Simulation summary

Task: estimate the PBEsol result for monoclinic Hg2FeSeTe2 (#12).
Answer: magnetic moment 0.03 μB/atom

Q: What does r2SCAN+U give for Ag3CuPd3O8 (C2/m)?
A: The magnetic moment is 0.00 μB/atom.

Task: estimate the r2SCAN result for orthorhombic In3Ti3Zr2 (#71).
Answer: magnetic moment 0.00 μB/atom

Q: What does r2SCAN give for Lu2Ni21B6 (Fm-3m)?
A: The magnetic moment is 0.04 μB/atom.